DFT results

## FeIrGa [P-62m], neutral Fe vacancy, 27-atom cell, from the pure elements
HSE results
remark: doubtful: it includes the strain energy of another functional's geometry
defect formation energy: 1.67 eV

## ZnSr3N [Pm-3m], neutral v_Zn, pure-element reservoirs, 35-atom supercell
GGA-PBEsol results
defect formation energy: 0.35 eV

## MnRh [Pm-3m], neutral Mn vacancy, 32-atom cell, Mn-rich
PET-OMat-S (machine-learned potential) results
defect formation energy: 2.11 eV

## Sn2BiSbSe5 [Cm], neutral Sn-on-Bi antisite, 36-atom cell, from the pure elements
r2SCAN+D3(BJ) results
remark: doubtful: it includes the strain energy of another functional's geometry
defect formation energy: -0.09 eV

## IrLa2NaO6 [P21/c], neutral Li_i, pure-element reservoirs, 40-atom supercell
GGA-PBEsol results
defect formation energy: -1.33 eV

## θ-TaN [P-6m2], neutral N vacancy, N-rich
r²SCAN results
defect formation energy: 5.26 eV

## MnPd14Ga [P4/mmm], neutral Pd vacancy (site 4 of 5), 32-atom cell, from the pure elements
SevenNet-l3i5 (machine-learned potential) results
defect formation energy: 0.98 eV

## TaTiC2 [R-3m], neutral v_Ta, at the Ta-rich extreme
r²SCAN results
defect formation energy: 5.65 eV

## Zr3Hf2Sb3 [P63/mcm], neutral v_Zr, pure-element reservoirs, 32-atom supercell
SevenNet-l3i5 (machine-learned potential) results
defect formation energy: 1.25 eV

## ZnCd5S6 [Pm], neutral v_Cd (site 2 of 5), pure-element reservoirs, 24-atom supercell
GGA-PBEsol results
remark: doubtful
defect formation energy: 3.93 eV

## Mg2IrCu3 [R-3m], neutral Mg-on-Ir antisite, 24-atom cell, from the pure elements
GGA-PBEsol results
defect formation energy: 0.95 eV

## Al2Ga3PAs4 [P1], neutral v_Al (next to 4 As), pure-element reservoirs, 30-atom supercell
GGA-PBEsol results
remark: doubtful
defect formation energy: 3.65 eV